Simulation summary

Compound; Space group; Case; Theory; Result; experiment
LiFeF6; P312; keeping the LiRuF6 lattice; GAM; lowest optical phonon at the zone centre (negative if imaginary) 93.42 cm⁻¹; -
MgZnO2; P4/nmm; -; DFT-PBEsol; "lowest optical phonon at the zone centre (negative if imaginary) 123.8 cm⁻¹; mean lattice thermal conductivity at 300 K 13.34 W/(m K); lattice thermal conductivity across the c axis at 300 K 14.85 W/(m K); mean lattice thermal conductivity at 300 K with a single isotope of each element 13.57 W/(m K)"; -
Cs2La2SSe3; P3m1; -; DFT-PBEsol; "lowest optical phonon at the zone centre (negative if imaginary) 32.06 cm⁻¹; mean electronic relative permittivity 5.369; long-wavelength refractive index (mean over directions) 2.317; birefringence (extraordinary less ordinary index) -0.204"; -
BaSrAgBi; F-43m; -; DFT-PBEsol; lowest optical phonon at the zone centre (negative if imaginary) 51.29 cm⁻¹; -
MoFe2InN; P4/mmm; -; DFT-PBEsol; lowest optical phonon at the zone centre (negative if imaginary) 115.4 cm⁻¹; -
Nb5Hf; C2/m; keeping the Nb5V lattice; DFT-r2SCAN; lowest optical phonon at the zone centre (negative if imaginary) 100.4 cm⁻¹; -
Sc2RuIn; P4/mmm; at p = 6 GPa; PET-OMAD-S (machine-learned potential); lowest optical phonon at the zone centre (negative if imaginary) 125.0 cm⁻¹; -
CuCdAlS3; Cm; (001)-plane biaxial strain: +1%; MACE-MPA-0 (machine-learned potential); lowest optical phonon at the zone centre (negative if imaginary) 59.18 cm⁻¹; -
TaPd5; Cmmm; -; DFT-HSE06; lowest optical phonon at the zone centre (negative if imaginary) 90.15 cm⁻¹; -
Mg2LaPd2; I4/mmm; -; PET-OMat-S (machine-learned potential); lowest optical phonon at the zone centre (negative if imaginary) 72.54 cm⁻¹; -
HfZrCoNi; Amm2; -; DFT-HSE06; lowest optical phonon at the zone centre (negative if imaginary) 100.2 cm⁻¹; -
InCu; P6_3/mmc; -; DFT (LDA); lowest optical phonon at the zone centre (negative if imaginary) 109.0 cm⁻¹; -
CsRbS2; Imm2; -; SevenNet-0 (machine-learned potential); lowest optical phonon at the zone centre (negative if imaginary) 60.21 cm⁻¹; -
GeSi2; P-3m1; at p = 0.5 GPa; DFT-r2SCAN; "lowest optical phonon at the zone centre (negative if imaginary) 79.60 cm⁻¹; mean lattice thermal conductivity at 300 K 81.58 W/(m K); lattice thermal conductivity across the c axis at 300 K 88.44 W/(m K); lattice thermal conductivity along the c axis at 300 K 67.86 W/(m K); mean lattice thermal conductivity at 300 K with a single isotope of each element 94.58 W/(m K)"; -
AgInSn2; P4/mmm; -; DFT (LDA); lowest optical phonon at the zone centre (negative if imaginary) 34.27 cm⁻¹; -
Cu2Ga2Al; P-3m1; -; PET-OMat-S (machine-learned potential); lowest optical phonon at the zone centre (negative if imaginary) 87.49 cm⁻¹; -
CsCl-type KH; Pm-3m; +2.4% biaxial strain in the (001) plane, other dimensions held; r²SCAN+D4; "lowest optical phonon at the zone centre (negative if imaginary) 402.5 cm⁻¹; mean electronic relative permittivity 2.873; long-wavelength refractive index (mean over directions) 1.695; birefringence (extraordinary less ordinary index) -0.008"; unstrained KH (Fm-3m): refractive index 1.453 (at 589 nm, 298 K)
Ga3As2Sb; P3m1; -; DFT-r2SCAN; "lowest optical phonon at the zone centre (negative if imaginary) 48.68 cm⁻¹; mean lattice thermal conductivity at 300 K 24.64 W/(m K); lattice thermal conductivity across the c axis at 300 K 26.51 W/(m K); lattice thermal conductivity along the c axis at 300 K 20.91 W/(m K); mean lattice thermal conductivity at 300 K with a single isotope of each element 25.24 W/(m K)"; -
NiGaO3; P6_3/mmc; (11-20)-plane biaxial strain: +1%; DFT-PBEsol; lowest optical phonon at the zone centre (negative if imaginary) 85.24 cm⁻¹; -
Si-III; -; +3% [001] uniaxial strain; MACE-MPA-0 (machine-learned potential); lowest optical phonon at the zone centre (negative if imaginary) 117.6 cm⁻¹; -
Pd5Tl; Cmmm; -; DFT-PBEsol; lowest optical phonon at the zone centre (negative if imaginary) 99.58 cm⁻¹; -
KLuO2; P6_3/mmc; [1-100]–[11-20] shear strain: +4.5%; MACE-MPA-0 (machine-learned potential); lowest optical phonon at the zone centre (negative if imaginary) 37.96 cm⁻¹; -
Sn2TaSe4Te2; C2/m; (001)-plane biaxial strain: +0.5%; rVV10; lowest optical phonon at the zone centre (negative if imaginary) -74.50 cm⁻¹; -
LiBa2SbO; P4/mmm; -; MACE-MPA-0 (machine-learned potential); lowest optical phonon at the zone centre (negative if imaginary) -167.9 cm⁻¹; -